Simulation summary

compound & space group & method & remark & formation enthalpy [eV/atom] & expt. \\
\hline
C16H12ClFN2 & P-1 & r2SCAN+rVV10 & - & -0.08 & - \\
ThNiAl & P-62m & r2SCAN & - & -0.60 & - \\
sillenite-type bismuth silicon oxide & - & r2SCAN & - & -1.47 & - \\
Fr2AsCl5 & I4mm & r2SCAN+SOC & - & -1.57 & - \\
Mg10Si3O14(OH)4 & Pnn2 & RPBE & - & -2.29 & Mg10Si3O14(OH)4 (superhydrous B, Pnnm): formation enthalpy = -9328 kJ/mol (298 K, drop-solution calorimetry) \\
Ti3Ge & Pm-3n & SevenNet-l3i5 (machine-learned potential) & - & -0.53 & - \\
Ti5Ru & P4/mmm & r2SCAN & - & -0.23 & - \\
Fe2Pt9Ga & P4/mmm & r2SCAN & - & -0.35 & - \\
cadmium sulfide (CdS) & P63mc & r2SCAN+rVV10 & - & -0.79 & CdS (α, wurtzite, P63mc): formation enthalpy = -34.5 kcal/mol (298 K) \\
TaNbHf2Se6Te2 & P3m1 & PET-OMAD-S (machine-learned potential) & doubtful: it includes the strain energy of another functional's geometry & -0.95 & - \\
Sr4Ta6O19 & I23 & r2SCAN+rVV10 & - & -3.27 & - \\
SrMg6Sn6 & Immm & r2SCAN & - & -0.20 & - \\
EuPdPb2 & Cmcm & r2SCAN & - & -0.60 & - \\
Fe3Ni12Rh & P4/mmm & r2SCAN & - & -0.09 & - \\
CdHg3Sn2Si2P8 & C2 & rSCAN & doubtful: it includes the strain energy of another functional's geometry & -0.06 & - \\
florenskyite (TiFeP) & - & r2SCAN & - & -0.99 & - \\
Bi2CrS4 & C2/m & r2SCAN & - & -0.55 & - \\
Mg2InN & Cmcm & r2SCAN & - & -0.56 & - \\
Ag16Cd7MoSi8O32 & P1 & r2SCAN & - & -1.47 & - \\
lithium superoxide (LiO2) & Pbca & r2SCAN & - & -0.95 & - \\
TaPd6Al & P4/mmm & r2SCAN & - & -0.59 & - \\
LaRhSe & P3m1 & r2SCAN & - & -1.44 & - \\
Pd5InAl2 & I4/mmm & r2SCAN & - & -0.76 & - \\
NbW4Cr & P4/mmm & r2SCAN & - & 0.06 & - \\
Na3Au2Sn & Fmm2 & r2SCAN & - & -0.34 & - \\
Sr2CaO3 & Fddd & r2SCAN & - & -3.03 & - \\
Ca2LiGa3Al4 & P-4m2 & r2SCAN & - & -0.36 & - \\
TiRh3Zn2 & P4/mmm & r2SCAN & - & -0.70 & - \\
Ta2Ti3CN4 & P3m1 & MACE-MPA-0 (machine-learned potential) & - & -1.10 & - \\
RaCaBr4 & P2/c & r2SCAN+rVV10 & - & -2.37 & - \\
Sc2CuAl3 & R-3m & rSCAN & doubtful: it includes the strain energy of another functional's geometry & -0.54 & - \\
TiVS2Se2 & P-3m1 & LDA & doubtful & -1.11 & - \\